Computed values

When K3Gd(C2O4)3·3H2O in P-1 is calculated with r2SCAN+rVV10, the B/G ratio is 2.50, the compressional wave velocity is 4.27 km/s, the transverse sound velocity is 2.18 km/s, the average sound velocity is 2.44 km/s, the Debye temperature is 320 K and the minimum lattice thermal conductivity κ_min is 0.93 W/m-K.
We ran r2SCAN meta-GGA on monoclinic Pd2Pt3B2 in C2/m, #12 (remark: metallic, and in good metals electrons carry most of the heat) and found that its B/G ratio is 5.34, its compressional wave velocity is 3.90 km/s, its transverse sound velocity is 1.51 km/s, its average sound velocity is 1.71 km/s, its Debye temperature is 217 K and its minimum lattice thermal conductivity κ_min is 0.70 W/m-K.